Simulation summary

Calculations on Ag5Mn4O10 (P1) with r²SCAN+U yield a volume of the conventional unit cell (Z = 1) of 226.3 Å³. Calculations on SnO2 (P6_422, #181) with DFT-PBEsol yield a volume of the conventional unit cell (Z = 3) of 202.6 Å³. Calculations on ZnGa2HfS6 (C2/m, #12) with DFT (r2SCAN) yield a volume of the conventional unit cell (40 atoms) of 890.8 Å³. With DFT-PBE, we obtain for LaInS3 (Pnma) a volume of the conventional unit cell (20 atoms) of 447.2 Å³. Calculations on Hg2SeS (Cmmm, #65) with r²SCAN+D3(BJ)-ATM yield a volume of the conventional unit cell of 460.7 Å³ and a number of atoms in the cell of 16. Calculations on Ni3AlAg2Cu9 (Cm, #8) with EAM (force field) yield a volume of the conventional unit cell of 388.3 Å³ and a number of atoms in the cell of 30. With DFT (r2SCAN), we obtain for La3NiRh2Sn3 (P-62m, #189) a volume of the conventional unit cell of 203.8 Å³, a number of formula units Z of 1 and a volume per atom of 22.64 Å³. Calculations on RbCa2TaO5 (Immm, #71) with DFT (LDA) yield a volume of the conventional unit cell of 252.0 Å³, a number of formula units Z of 2 and a volume per atom of 14.00 Å³. With DFT-PBEsol, we obtain for MnFe2Pt (R-3m, #166) (remark: not the ground state) a volume of the conventional unit cell (hexagonal axes, Z = 3) of 155.0 Å³. With DFT (r2SCAN), we obtain for Sc2LiGa3 (P3m1, #156) a volume of the conventional unit cell of 106.8 Å³, a number of atoms in the cell of 6 and a volume per atom of 17.79 Å³. With DFT-PBEsol, we obtain for TlAlS2 (C2/c, #15) a volume of the conventional unit cell (Z = 4) of 382.5 Å³. Calculations on Ba2Zn2Sb3As (P4mm) with r²SCAN+rVV10 yield a volume of the conventional unit cell of 227.0 Å³ and a number of formula units Z of 1.